First-principles data

AuLaSrGe [F-43m] / PET-OMat-S (machine-learned potential) / unit cell volume (Z = 4) 442.6 Å³
CdAl₃La₄ [C2/m] / r2SCAN meta-GGA / unit cell volume 434.7 Å³ / number of atoms in the cell 16
ordered InTe₀.₅S₀.₅ [Pmn2₁] / rev-vdW-DF2 / unit cell volume (8 atoms) 229.4 Å³ / volume per atom 28.68 Å³
AlCuSrN [P4/nmm] / HSE06 hybrid DFT / unit cell volume (Z = 2) 138.9 Å³ / volume per atom 17.37 Å³
CaSe2O5 [C2/c] / HSE06 hybrid DFT / unit cell volume (Z = 4) 530.7 Å³ / volume per atom 16.59 Å³
Fe₂Sr₂BaO₆ [I4/mmm] / rigid-ion Morse (force field) (remark: not the ground state) / unit cell volume 323.1 Å³ / number of formula units Z 2 / volume per atom 14.69 Å³
InN [P6₃/mmc] / PBE+SOC / unit cell volume 55.02 Å³ / number of formula units Z 2
CaRuN [P42/mmc] / SCAN+rVV10 / unit cell volume (Z = 2) 93.92 Å³